Task: estimate the GGA-PBE result for SnPb2Ge3 in I-4m2.
Answer: cell volume V 387.4 Å³ and number of formula units Z 2

Task: estimate the r²SCANh result for Ba3Si2Te2 in P2/c.
Answer: volume of the unit cell (28 atoms) 1151 Å³

Task: estimate the r²SCAN result for orthorhombic tungsten ditelluride.
Answer: cell volume (12 atoms) 334.3 Å³ and volume per atom 27.86 Å³

Task: estimate the r²SCAN result for Ag3BO3 in R-3c.
Answer: unit-cell volume (hexagonal axes, Z = 12) 1144 Å³

Q: What does r²SCAN give for ZnIn2Ga2O7 in P63mc?
A: The volume of the unit cell (Z = 2) is 278.2 Å³.

Task: estimate the SevenNet-l3i5 (machine-learned potential) result for MoRh6Ga in P4/mmm.
Answer: volume of the conventional unit cell 114.5 Å³, number of formula units Z 1 and volume per atom 14.31 Å³

Q: What does r²SCAN give for Ni8Sn3 in C2/m?
A: The cell volume (22 atoms) is 283.0 Å³.

Task: estimate the PBE0 result for wakefieldite (yttrium orthovanadate).
Answer: unit cell volume 317.5 Å³ and number of formula units Z 4

Q: What does r²SCAN+rVV10 give for Mg3Rh2Sb4 in R-3m?
A: The unit cell volume (hexagonal axes, Z = 3) is 613.7 Å³.

Q: What does LDA give for Cs6OTe2 in Fm-3m?
A: The unit cell volume is 1372 Å³ and the number of atoms in the cell is 36.

Q: What does PET-MAD-S 1.6 (machine-learned potential) give for SbGa2NAs2 in Imm2 (remark: doubtful: it relaxed to a cell whose proportions differ from the given one's by over 8%)?
A: The volume of the unit cell is 248.4 Å³, the number of formula units Z is 2 and the volume per atom is 20.70 Å³.

Q: What does r²SCAN give for cesium auride in Fm-3m?
A: The conventional cell volume (8 atoms) is 385.9 Å³.